{"formula": "cubic Nb3Sn", "xc": "r2SCAN", "remark": "the magnetic order is undecided", "largest atomic magnetic moment [μ_B]": 0.10, "magnetization [T]": 0.08, "modulus of the electron spin polarization P(EF) [%]": 19, "min(E_non-FM) − EFM [meV per magnetic atom]": 2}
{"formula": "millerite (NiS)", "sg": "R3m, No. 160", "measured": "NiS (NiAs type, P63/mmc): ordered moment 1.7 μB (for Ni, low-temperature phase, approximate)", "xc": "r2SCAN", "largest atomic magnetic moment [μ_B]": 0.57, "magnetization [T]": 0.00, "modulus of the electron spin polarization P(EF) [%]": 0.0, "min(E_non-FM) − EFM [meV per magnetic atom]": -5}
{"formula": "UH2(BH4)", "sg": "P-3m1, No. 164", "xc": "PBE", "largest atomic magnetic moment [μ_B]": 2.05, "magnetization [T]": 0.46, "modulus of the electron spin polarization P(EF) [%]": 100, "min(E_non-FM) − EFM [meV per magnetic atom]": 0.0}
{"formula": "Mn5Ge3C", "sg": "P63/mcm, No. 193", "xc": "r2SCAN", "largest atomic magnetic moment [μ_B]": 2.77, "magnetization [T]": 1.38, "modulus of the electron spin polarization P(EF) [%]": 7}
{"formula": "Na2LaGdTe4", "sg": "P2/m", "xc": "r2SCAN+rVV10", "largest atomic magnetic moment [μ_B]": 7.03, "magnetization [T]": 0.00, "min(E_non-FM) − EFM [meV per magnetic atom]": -1}
{"formula": "Ca2NiCd", "sg": "Cmcm, No. 63", "xc": "r2SCAN", "remark": "the magnetic order is undecided", "largest atomic magnetic moment [μ_B]": 0.26, "magnetization [T]": 0.00, "modulus of the electron spin polarization P(EF) [%]": 0.0, "min(E_non-FM) − EFM [meV per magnetic atom]": -1}
{"formula": "Ba3AsO", "sg": "Cmcm", "xc": "r2SCAN+rVV10", "largest atomic magnetic moment [μ_B]": 0.07, "magnetization [T]": 0.07, "modulus of the electron spin polarization P(EF) [%]": 36}
{"formula": "FeIrCl6", "sg": "P-31c, No. 163", "xc": "r2SCAN+U+rVV10", "largest atomic magnetic moment [μ_B]": 4.03, "magnetization [T]": 0.00, "min(E_non-FM) − EFM [meV per magnetic atom]": -4}